DFT results

Crystal & Space group & Theory & Remark & Net moment per formula unit [μB] \\
\hline
orthorhombic AlLuPd & Imma & r2SCAN & - & 0.00 \\
K2PdI6 & I4/m & r2SCAN+rVV10 & - & 0.00 \\
orthorhombic Br$_2$MnO$_2$Ti & Pmm2 & LDA & another spin order may be lower & 4.97 \\
tetragonal AsCuMn & P4/nmm & r2SCAN+rVV10 & - & 0.00 \\
IrCo3 & R-3m & LAK & other calculations of this phase find no net moment & 6.52 \\
La3Cu2O4Se2 & I4/mmm & r2SCAN & - & 0.00 \\
monoclinic Cd$_7$Cu$_{16}$GdInS$_8$Sn$_7$Te$_{24}$ & Cm & r2SCAN+rVV10 & the magnetic order is undecided & 7.00 \\
cubic Co$_3$Mn$_4$Ni & Im$\bar{3}$m & optB88-vdW & - & 16.95 \\
monoclinic CrS & - & PBE+U & in its own antiferromagnetic order & 0.00 \\
tetragonal LiRhSb & P4/nmm & r2SCAN & - & 0.00 \\
rhombohedral AlB$_2$BiO$_6$ & R$\bar{3}$ & HSE06 & - & 0.00 \\
cubic Ni$_3$Pu & Pm$\bar{3}$m & r2SCAN & doubtful; another spin order may be lower & 4.45 \\
SrV2O6 & C2/m & r2SCAN & - & 0.00 \\
nantokite (ClCu) & - & r2SCAN+rVV10 & - & 0.00 \\
tetragonal BaMn$_2$Sb$_2$ & I4/mmm & PBE+D3 & D3 may have made this false; in its own antiferromagnetic order & 0.00 \\
tetragonal NTeU & P4/nmm & r2SCAN & - & 1.00 \\
tetragonal Fe$_6$NSn$_2$ & I4/mmm & r2SCAN & - & 0.00 \\
tetragonal Cl$_2$CuO$_2$Sr$_2$ & I4/mmm & B3LYP & in its own antiferromagnetic order & 0.00 \\
orthorhombic Ba$_2$Ga$_2$Se$_5$ & Pbca & r2SCAN+rVV10 & - & 0.00 \\
monoclinic Ag$_2$ClITe$_4$ & C2 & r2SCAN+rVV10 & - & 0.00 \\
hexagonal Fe$_3$Li$_2$Ni$_9$P$_7$ & P$\bar{6}$ & r2SCAN & - & 0.00 \\
Al4As2Se3 & Fdd2 & r2SCAN+rVV10 & - & 0.00 \\
cubic Li$_3$N & Pm$\bar{3}$n & HSE06 & - & 0.00 \\
rhombohedral Li$_3$MgPd$_2$Si$_2$ & R3m & PBEsol & - & 0.00 \\